r2SCAN+rVV10 gives trigonal In₂Ge₂S₃ (space group No. 156) a unit cell volume of 1818 Å³ and a number of atoms in the cell of 77.
PET-OMat-S (machine-learned potential) predicts that orthorhombic CuRuY (space group No. 74) has a unit cell volume (12 atoms) of 206.5 Å³ and a volume per atom of 17.21 Å³.
rev-vdW-DF2 predicts that trigonal SnO₂ (space group No. 164) has a unit cell volume of 40.58 Å³ and a number of formula units Z of 1.
PET-OMat-S (machine-learned potential) gives cubic AuCa₂Sb (space group No. 225) a unit cell volume of 427.4 Å³ and a number of atoms in the cell of 16.